DFT results

crystal & symmetry & functional & result \\
\hline
In2Ga2AlN5 & Imm2 & DFT (PBEsol) & cell volume V (20 atoms) 253.6 Å³ \\
Sr8CuNiFe2Ge4O24 & P4mm & r2SCAN meta-GGA & cell volume V (40 atoms) 441.6 Å³ \\
rock-salt tin arsenide & - & DFT (PBE) & cell volume V (Z = 4) 194.8 Å³ \\
Fe2Co5Si & P4/mmm & r2SCAN meta-GGA & cell volume V (Z = 1) 88.64 Å³ \\
Ir2PdNiGe4 & Pm & vdW-DF-cx & cell volume V (Z = 1) 122.8 Å³; volume per atom 15.35 Å³ \\
NaRhF6 & Fm-3m & r2SCAN meta-GGA & cell volume V 561.5 Å³; number of atoms in the cell 32; volume per atom 17.55 Å³ \\
RuNi3Si4 & Pm & GFN1-xTB (tight binding) & cell volume V (Z = 1) 113.1 Å³ \\
Sc2InGaO6 & P-3m1 & MACE-MPA-0 (machine-learned potential) & cell volume V 125.9 Å³; number of formula units Z 1 \\
InSb3S6 & R3m & vdW-DF-C09 & cell volume V (hexagonal axes) 700.4 Å³; number of formula units Z 3 \\
LaLiSi & P63/mmc & DFT (PBEsol) & cell volume V 134.4 Å³; number of formula units Z 2; volume per atom 22.40 Å³ \\
CsK2MnS4 & I-42m & HSE06 hybrid DFT & cell volume V 531.8 Å³; number of atoms in the cell 16; volume per atom 33.24 Å³ \\
wurtzite copper(I) iodide & - & r2SCAN+D3(BJ) & cell volume V (4 atoms) 106.7 Å³ \\
W3CoB4 & Pmm2 & r2SCAN meta-GGA & cell volume V 78.16 Å³; number of formula units Z 1; volume per atom 9.770 Å³ \\
RbSr2TaO5 & Immm & r2SCAN meta-GGA & cell volume V 289.4 Å³; number of atoms in the cell 18; volume per atom 16.08 Å³ \\
LaBiAl2O6 & P4/mmm & DFT (PBEsol) & cell volume V (10 atoms) 106.5 Å³; volume per atom 10.65 Å³ \\
CuAu2InSb2 & P-4m2 & PET-OMat-S (machine-learned potential) & cell volume V 141.2 Å³; number of formula units Z 1; volume per atom 23.53 Å³ \\